DFT results

Compound; Symmetry; Method; Result
Ba5Rh2; C2/c; r²SCAN; "shear modulus 7.0 GPa; Young's modulus 18.5 GPa; Poisson ratio 0.33; density 5.41 g/cm³; hydrostatic bulk modulus 17.6 GPa; universal anisotropy index 1.3"
Co₂Sr₃O₆; #167; r²SCAN+U; "shear modulus 65 GPa; Young's modulus 167 GPa"
BaAu4In; C2/m; r²SCAN; "shear modulus 12.8 GPa; Young's modulus 36.3 GPa; Poisson ratio 0.42; density 12 g/cm³; hydrostatic bulk modulus 73.2 GPa; universal anisotropy index 2.3"
TiScCuS₄; #74; r²SCAN; "shear modulus 39.4 GPa; Young's modulus 103 GPa; Poisson ratio 0.31; density 3.58 g/cm³; hydrostatic bulk modulus 89.4 GPa; universal anisotropy index 0.24"
A-site-ordered Mn₂YBaO₆; #12; r²SCAN+U; "shear modulus 79.7 GPa; Young's modulus 206 GPa; Poisson ratio 0.29; density 6.18 g/cm³; hydrostatic bulk modulus 166 GPa; universal anisotropy index 0.45"
BiNbO4; Pnna; r²SCAN; "shear modulus 35 GPa; Young's modulus 92 GPa"
Nb₂GeC MAX phase; -; r²SCAN; "shear modulus 108 GPa; Young's modulus 276 GPa"
Mg₅BaGe₂; #71; r²SCAN; "shear modulus 36.0 GPa; Young's modulus 84.9 GPa; Poisson ratio 0.18; density 3.46 g/cm³; hydrostatic bulk modulus 44.2 GPa; universal anisotropy index 0.12"
AlCr₄GeC₂; #187; r²SCAN; "shear modulus 112 GPa; Young's modulus 275 GPa; Poisson ratio 0.22; density 6.06 g/cm³; hydrostatic bulk modulus 164 GPa; universal anisotropy index 0.01"
AlPdSr; #57; r²SCAN; "shear modulus 25 GPa; Young's modulus 64 GPa"
SnAlNi₆; #123; r²SCAN; "shear modulus 91.9 GPa; Young's modulus 238 GPa; Poisson ratio 0.29; density 8.78 g/cm³; hydrostatic bulk modulus 192 GPa; universal anisotropy index 0.80"
CoNd₂C; #71; r²SCAN; "shear modulus 28 GPa; Young's modulus 72 GPa"
Tl₃HgRh; #221; r²SCAN+rVV10; "shear modulus 21 GPa; Young's modulus 57 GPa"
SnHgAg₂Te₄; #121; r²SCAN+rVV10; "shear modulus 12.6 GPa; Young's modulus 34.5 GPa; Poisson ratio 0.37; density 6.51 g/cm³; hydrostatic bulk modulus 44.2 GPa; universal anisotropy index 1.1"
PtSe; P42/mmc; r²SCAN; "shear modulus 25.3 GPa; Young's modulus 70.9 GPa; Poisson ratio 0.40; density 10.5 g/cm³; hydrostatic bulk modulus 110 GPa; universal anisotropy index 4.2"
Al₄IrSr; #51; r²SCAN; "shear modulus 48.4 GPa; Young's modulus 118 GPa; Poisson ratio 0.22; density 5.40 g/cm³; hydrostatic bulk modulus 67.2 GPa; universal anisotropy index 0.80"